DFT results

| Compound | Symmetry | Theory | Remark | Result |
|---|---|---|---|---|
| RuPtGa$_2$ | P4/mmm, no. 123 | LAK | - | cell volume 58.20 Å³; number of formula units Z 1 |
| GeSi$_2$O$_6$ | C2, no. 5 | DFT-PBEsol | - | cell volume (18 atoms) 235.3 Å³ |
| Ni$_2$NBr | P3m1, no. 156 | PET-OMat-S (machine-learned potential) | - | cell volume 57.74 Å³; number of atoms in the cell 4; volume per atom 14.43 Å³ |
| Li$_2$Fe$_2$Ru$_2$O$_9$ | P$\bar{3}$c1, no. 165 | DFT-r2SCAN | - | cell volume 296.7 Å³; number of atoms in the cell 30 |
| W2MoO9 | Cmmm | DFT-PBE | - | cell volume (24 atoms) 336.9 Å³ |
| Y$_6$MgZn$_2$ | Immm, no. 71 | DFT-r2SCAN | - | cell volume 1006 Å³; number of atoms in the cell 36 |
| FeCoSi | P3m1 | DFT-PBEsol | - | cell volume (Z = 2) 63.43 Å³ |
| HgSnSTe | I-4m2 | PET-OMat-S (machine-learned potential) | - | cell volume 436.5 Å³; number of formula units Z 4 |
| C$_6$H$_4$F$_4$Br$_2$P$_2$ | P$\bar{1}$, no. 2 | DFT (LDA) | - | cell volume (Z = 1) 252.7 Å³ |
| Y$_2$C$_2$HCl | C2/m, no. 12 | r2SCAN+rVV10 | - | cell volume 391.0 Å³; number of atoms in the cell 24 |
| lawrencite (FeCl$_2$) | - | revPBE+D3 | D3 may have made this false | cell volume (hexagonal axes, Z = 3) 181.4 Å³ |
| Tl$_2$HSBr | P2$_1$/m, no. 11 | DFT-HSE06 | - | cell volume (10 atoms) 291.8 Å³; volume per atom 29.18 Å³ |
| full-Heusler ScCo$_2$Si | - | DFT-r2SCAN | - | cell volume 200.2 Å³; number of formula units Z 4 |
| In$_4$AlPAs$_4$ | Imm2, no. 44 | DFT (LDA) | - | cell volume 517.1 Å³; number of formula units Z 2 |
| Ni2Au2CdGe | P-6m2 | DFT-PBE | - | cell volume 93.74 Å³; number of atoms in the cell 6; volume per atom 15.62 Å³ |
| MoCo$_2$Cu | I4/mmm, no. 139 | SevenNet-l3i5 (machine-learned potential) | - | cell volume (Z = 2) 97.13 Å³; volume per atom 12.14 Å³ |
| Mg$_2$TaSe$_3$ | P$\bar{3}$m1, no. 164 | r2SCAN-L | - | cell volume (6 atoms) 115.6 Å³ |
| Sc$_4$ZrCd$_5$ | P4/mmm, no. 123 | TM | doubtful: the cell isn't fully relaxed | cell volume 213.7 Å³; number of atoms in the cell 10; volume per atom 21.37 Å³ |
| KAgZn$_3$S$_4$ | Cm, no. 8 | SevenNet-0 (machine-learned potential) | - | cell volume (Z = 2) 402.2 Å³ |
| Ca$_2$NCl | R$\bar{3}$m, no. 166 | DFT (LDA) | - | cell volume (hexagonal axes, 12 atoms) 215.3 Å³ |
| KCaPu$_2$Br$_8$ | P2/m, no. 10 | r2SCAN+U | - | cell volume 439.8 Å³; number of atoms in the cell 12; volume per atom 36.65 Å³ |
| YAu$_3$P | P4mm, no. 99 | DFT-PBEsol | - | cell volume 94.62 Å³; number of atoms in the cell 5; volume per atom 18.92 Å³ |
| NiPdH$_2$ | Fdd2, no. 43 | DFT-r2SCAN | - | cell volume 242.6 Å³; number of formula units Z 8 |
| Zn$_4$HgSeTe$_4$ | I4mm, no. 107 | DFT-HSE06 | - | cell volume 509.8 Å³; number of formula units Z 2; volume per atom 25.49 Å³ |